Calculated properties

| formula | space group | method | bulk modulus [GPa] |
|---|---|---|---|
| Mn3Mo | Immm | DFT-PBEsol | 249 |
| Al2Ir2CoTi2Mg | No. 115 | DFT-r2SCAN | 177 |
| Ag4Cu3Al intermetallic | No. 139 | DFT-r2SCAN | 124 |
| PrRuSn intermetallic | No. 62 | DFT-r2SCAN | 100 |
| Ga2Mo4O9 | P-3c1 | r²SCAN+U | 210 |
| LaAlSe2 | Pm | DFT-PBEsol | 66 |
| aluminum niobium oxide AlNbO4 | No. 30 | DFT-PBEsol | 200 |
| Ir2InB | Imm2 | DFT-r2SCAN | 224 |